BeF₂ (P4̄m2) / DFT-PBE / cell volume V 281.1 Å³ / number of formula units Z 5
Cd₂SnGeP₃As (Pc) / DFT (r2SCAN) / cell volume V (16 atoms) 398.0 Å³
Si₇B₅C₇ (Cm) / DFT (r2SCAN) / unit cell volume 763.8 Å³ / number of atoms in the cell 76
Ba₄MnCuSi₆ (Fmm2) / DFT (r2SCAN) (remark: not the ground state) / unit cell volume (48 atoms) 1246 Å³
Mg₂TiO₄ (Pnma) / DFT (r2SCAN) / cell volume 312.5 Å³ / number of atoms in the cell 28
NaPtAsS₂ (Cmc2₁) / rev-vdW-DF2 / unit-cell volume 415.4 Å³ / number of formula units Z 4
AlGa₂NAs₂ (Imm2) / PET-MAD-S 1.6 (machine-learned potential) / unit cell volume (Z = 2) 217.6 Å³ / volume per atom 18.13 Å³
Lu2ThPt2 (R-3) / DFT (r2SCAN) / cell volume (hexagonal axes) 1073 Å³ / number of atoms in the cell 45 / volume per atom 23.84 Å³
alpha-W₂C (P3̄m1) / DFT (r2SCAN) / conventional cell volume 37.47 Å³ / number of atoms in the cell 3 / volume per atom 12.49 Å³
AlGa₃N₄ (Cm) / PET-OMAD-S (machine-learned potential) / conventional cell volume 178.4 Å³ / number of formula units Z 2
MoAgNi₂ (I4/mmm) / DFT (r2SCAN) / unit-cell volume (8 atoms) 105.5 Å³ / volume per atom 13.19 Å³
CsBi₂ (Fd3̄m) / DFT (LDA) / unit-cell volume 879.8 Å³ / number of formula units Z 8
HfPtCuIn (F4̄3m) / DFT (r2SCAN) / unit cell volume 270.6 Å³ / number of formula units Z 4 / volume per atom 16.91 Å³
TiNiCuAl (F4̄3m) / r²SCAN+rVV10 / conventional cell volume 204.7 Å³ / number of atoms in the cell 16
FeAl3 (P42/mnm) / DFT (r2SCAN) / unit cell volume 243.9 Å³ / number of formula units Z 4
Ta₂Ru₂RhCo₃ (C2/m) / OFR2 / unit cell volume 209.7 Å³ / number of atoms in the cell 16 / volume per atom 13.11 Å³
LiPtGa₂ (Fm3̄m) / MACE-MPA-0 (machine-learned potential) / unit-cell volume 233.1 Å³ / number of formula units Z 4
La₃Pd₂In₃ (P6̄2m) / DFT (r2SCAN) / conventional cell volume 212.6 Å³ / number of atoms in the cell 8 / volume per atom 26.57 Å³
AsGa₂AlN₄ (P4̄2m) / DFT-PBE / volume of the unit cell 99.84 Å³ / number of atoms in the cell 8
AgGe₃Te₄ (Pm) / r²SCAN+rVV10 / cell volume 205.8 Å³ / number of atoms in the cell 8 / volume per atom 25.72 Å³
In3GaS4 (R3m) / DFT (r2SCAN) / cell volume V (hexagonal axes) 1259 Å³ / number of atoms in the cell 48
BaCaBiSbO₆ (R3) / r²SCAN+D3(BJ)-ATM / volume of the unit cell (hexagonal axes) 445.2 Å³ / number of formula units Z 3 / volume per atom 14.84 Å³
In₅Sb₃Se₃ (Pmm2) / GAM / cell volume (Z = 1) 412.5 Å³ / volume per atom 37.50 Å³
Sr2Bi2Te5 (P-3m1) / r²SCAN+rVV10 / cell volume 332.2 Å³ / number of atoms in the cell 9